Computed values

[r2SCAN] WO3 [R3c]: optical permittivity ε_opt = 5.53 [observed: WO3 (P21/c): electronic permittivity = 5 (300 K)]
[PBEsol] La3PdIn5 [P-62m]: e-ph-limited resistivity at 300 K, minimised over current direction = 62.96 micro-ohm cm, resistivity anisotropy ρ_max/ρ_min = 1.06, ρph(77 K) from Ziman's resistivity formula = 12.88 micro-ohm cm, temperature coefficient of resistivity (TCR) due to electron-phonon scattering at 300 K = 0.35 % per K, Drude relaxation time at 300 K = 17.8 fs, unscreened plasma energy ħω_p calculated with the PBEsol functional = 2.05 eV
[r2SCAN] Sc2SnTe [P-6m2]: phonon-limited resistivity at 300 K along the most conductive direction (r2SCAN) = 27.39 micro-ohm cm, resistivity anisotropy ρ_max/ρ_min (r2SCAN) = 1.82, Ziman resistivity ρe-ph at T = 77 K (r²SCAN) = 4.46 micro-ohm cm, r2SCAN phonon-limited TCR at 300 K = 0.37 % per K, Drude relaxation time at 300 K (r2SCAN) = 26.4 fs, r2SCAN plasma frequency = 2.40 eV
[r²SCAN+rVV10] NiPdTe₂ [P3̄m1, trigonal]: net magnetization = 0.00 Bohr magnetons per atom
[r²SCAN+D4] AgInS2 [C2/m]: compression modulus = 80 GPa [observed: AgInS2 (chalcopyrite, I-42d): bulk modulus = 54.1 GPa]
[r2SCAN] PtAu₂ [I4/mmm, tetragonal]: density ρ = 19.52 g/cm³, signed distance to the hull of all other phases (positive above) = 34 meV per atom, cohesive energy = 4.11 eV/atom, DOS at the Fermi level = 0.42 per eV per atom
[r²SCAN+U] FeF₂ [Imma, orthorhombic]: E_form = -2.36 eV/atom [observed: FeF2 (P42/mnm): formation enthalpy = -703 kJ/mol (298 K)]
[VASP (PBEsol with hybrid band edges)] zinc-doped GaSe with a dopant concentration of 10^18.7 cm⁻³, annealed at 600 °C after growth at 900 °C, an anion share of 1 and a hydrogen partial pressure of 10^0 bar: log10 hole carrier concentration (cm-3) = 16.14, log₁₀ of the concentration of compensating charges in cm⁻³ = 17.98, supersaturation (μ − μ_sat) = 0.239 eV
[BLYP] simple cubic Ge, substitutional Bi impurity (BiGe), 1/32 substitution (remark: doubtful: it includes the strain energy of another functional's geometry): energy of substitution = 0.57 eV
[PBE] V₃N₂ [I4/mmm, tetragonal]: density ρ = 6.02 g/cm³, signed distance to the hull of all other phases (positive above) = 154 meV per atom, cohesive energy = 6.24 eV/atom, DOS at the Fermi level = 0.72 per eV per atom
[PBE] Zr3GeB4 [P-6m2]: density ρ = 6.41 g/cm³, signed distance to the hull of all other phases (positive above) = 52 meV per atom, cohesive energy = 6.83 eV/atom, DOS at the Fermi level = 0.22 per eV per atom
[r2SCAN] NaEuSnBi [Amm2, orthorhombic]: net magnetization = 0.00 Bohr magnetons per atom
[HSE (33% exact exchange) defect energies in mass action] GaSb grown at 700 °C (anion share 0.61) with Zn at a doping level of 10^20.21 cm⁻³: log10 hole carrier concentration (cm-3) = 20.21, log₁₀ of the concentration of compensating charges in cm⁻³ = 16.86, supersaturation (μ − μ_sat) = -0.229 eV
[PBEsol] CaCd₂P₂ [P3̄m1, trigonal]: minimum optical phonon frequency ω_min at the Γ point (imaginary modes negative) = 76.16 cm⁻¹, average lattice thermal conductivity at 300 K = 3.500 W m⁻¹ K⁻¹, κL perpendicular to c at 300 K = 3.744 W m⁻¹ K⁻¹, κL,c(300 K) = 3.012 W m⁻¹ K⁻¹, direction-averaged lattice contribution to the thermal conductivity at 300 K with every element isotopically pure = 3.549 W m⁻¹ K⁻¹
[r²SCAN, with faces that a learned potential relaxed and DFT didn't] SrPdF₄ [I4/mcm, tetragonal]: 5 nm particle formation energy from slabs optimized with a machine learning potential rather than DFT = -2.764 eV/atom
[r²SCAN+rVV10] CsAg₂PS₄ [I4̄2m, tetragonal]: density ρ = 4.42 g/cm³, signed distance to the hull of all other phases (positive above) = 21 meV per atom, cohesive energy = 3.44 eV/atom